Calculated properties

- EuZrO2S (P4/mmm): MACE-MPA-0 (machine-learned potential) conventional cell volume 90.08 Å³, number of atoms in the cell 5, volume per atom 18.02 Å³
- Ta3AlC2 (P6_3/mmc, #194): SevenNet-0 (machine-learned potential) conventional cell volume (Z = 2) 160.9 Å³